DFT results

crystal & space group & method & result \\
\hline
tetragonal Pd$_{2}$Hg$_{5}$ & P4/mbm & r²SCAN & Pd 4d orbital occupancy per atom 9.6; Pd 4d-band center vs. E$_{F}$ (occupied states) -2.51 eV; Hg 5d orbital occupancy per atom 10; Hg 5d-band center vs. E$_{F}$ (occupied states) -7.62 eV \\
orthorhombic LaCo$_{2}$Zn$_{5}$ & Immm & r²SCAN & La 5d orbital occupancy per atom 2.8; La 5d-band center vs. E$_{F}$ (occupied states) -2.05 eV; La 4f orbital occupancy per atom 0.2; La 4f-band center vs. E$_{F}$ (occupied states) -1.41 eV; Co 3d orbital occupancy per atom 8.0; Co 3d-band center vs. E$_{F}$ (occupied states) -2.00 eV \\
monoclinic Cs$_{2}$HgCd$_{2}$Se$_{4}$ & C2/m & r²SCAN+rVV10 & Se 4p orbital occupancy per atom 5.1; band center ε_4p − E$_{VBM}$ of occupied Se states -2.01 eV \\
RbAuCl2 & R-3m & r²SCAN+rVV10 & Rb 4p orbital occupancy per atom 6.0; band center ε_4p − E$_{VBM}$ of occupied Rb states -9.14 eV; Au 5d orbital occupancy per atom 9.6; band center ε_5d − E$_{VBM}$ of occupied Au states -1.33 eV; Cl 3p orbital occupancy per atom 5.6; band center ε_3p − E$_{VBM}$ of occupied Cl states -2.12 eV \\
orthorhombic Sr$_{2}$Zn$_{3}$In & Fmmm & r²SCAN & Zn 3d orbital occupancy per atom 10; Zn 3d-band center vs. E$_{F}$ (occupied states) -7.29 eV; In 5s orbital occupancy per atom 1.7; In 5s-band center vs. E$_{F}$ (occupied states) -5.36 eV; In 5p orbital occupancy per atom 3.5; In 5p-band center vs. E$_{F}$ (occupied states) -1.51 eV \\
monoclinic KLiBe$_{2}$F$_{6}$ & C2/c & r²SCAN & K 3p orbital occupancy per atom 6.0; band center ε_3p − E$_{VBM}$ of occupied K states -8.95 eV; F 2p orbital occupancy per atom 5.7; band center ε_2p − E$_{VBM}$ of occupied F states -1.70 eV \\
Sc13Ag2 & P-1 & r²SCAN & Sc 3d orbital occupancy per atom 1.9; Sc 3d-band center vs. E$_{F}$ (occupied states) -0.88 eV; Ag 4d orbital occupancy per atom 9.7; Ag 4d-band center vs. E$_{F}$ (occupied states) -5.23 eV \\
monoclinic Y$_{2}$Sc$_{4}$Ga$_{3}$N$_{3}$ & C2/c & r²SCAN & Ga 4p orbital occupancy per atom 2.4; Ga 4p-band center vs. E$_{F}$ (occupied states) -2.25 eV; N 2p orbital occupancy per atom 4.2; N 2p-band center vs. E$_{F}$ (occupied states) -3.90 eV \\
Chevrel-phase EuMo$_{6}$Se$_{8}$ & - & r²SCAN & Eu 5d orbital occupancy per atom 1.4; Eu 4f orbital occupancy per atom 6.8; Eu 4f-band center vs. E$_{F}$ (occupied states) -0.30 eV; Mo 4d orbital occupancy per atom 5.2; Mo 4d-band center vs. E$_{F}$ (occupied states) -2.45 eV; Se 4p orbital occupancy per atom 4.4 \\
hexagonal LaCu$_{3}$Au$_{2}$ & P6/mmm & r²SCAN & La 5d orbital occupancy per atom 2.3; La 5d-band center vs. E$_{F}$ (occupied states) -3.11 eV; La 4f orbital occupancy per atom 0.2; La 4f-band center vs. E$_{F}$ (occupied states) -2.89 eV; Cu 3d orbital occupancy per atom 9.8; Cu 3d-band center vs. E$_{F}$ (occupied states) -2.80 eV \\
cubic TiMnNiAl & F$\bar{4}$3m & r²SCAN & Al 3p orbital occupancy per atom 2.6; Al 3p-band center vs. E$_{F}$ (occupied states) -3.19 eV \\
tetragonal HoZnAsO & P4/nmm & r²SCAN & Ho 5d orbital occupancy per atom 1.4; band center ε_5d − E$_{VBM}$ of occupied Ho states -4.71 eV; Zn 3d orbital occupancy per atom 10; band center ε_3d − E$_{VBM}$ of occupied Zn states -7.59 eV; As 4s orbital occupancy per atom 1.7; band center ε_4s − E$_{VBM}$ of occupied As states -10.91 eV \\
monoclinic Pd$_{3}$CuZn$_{6}$ & P2$_{1}$/m & r²SCAN & Pd 4d orbital occupancy per atom 9.6; Pd 4d-band center vs. E$_{F}$ (occupied states) -3.38 eV; Cu 3d orbital occupancy per atom 9.8; Cu 3d-band center vs. E$_{F}$ (occupied states) -3.23 eV; Zn 3d orbital occupancy per atom 10; Zn 3d-band center vs. E$_{F}$ (occupied states) -7.65 eV \\
monoclinic Cs$_{2}$BaSn$_{2}$Se$_{4}$ & C2/m & r²SCAN+rVV10 & Sn 5p orbital occupancy per atom 2.1; Se 4p orbital occupancy per atom 4.9; band center ε_4p − E$_{VBM}$ of occupied Se states -2.20 eV \\
orthorhombic Zr$_{3}$PdPt$_{2}$InAl$_{2}$ & Amm2 & r²SCAN & Zr 4d orbital occupancy per atom 2.9; Zr 4d-band center vs. E$_{F}$ (occupied states) -2.74 eV; Pd 4d orbital occupancy per atom 9.2; Pd 4d-band center vs. E$_{F}$ (occupied states) -4.31 eV; Pt 5d orbital occupancy per atom 8.8; Pt 5d-band center vs. E$_{F}$ (occupied states) -4.28 eV \\
triclinic Y$_{3}$BiO$_{7}$ & P$\bar{1}$ & r²SCAN & O 2p orbital occupancy per atom 4.9; band center ε_2p − E$_{VBM}$ of occupied O states -1.80 eV \\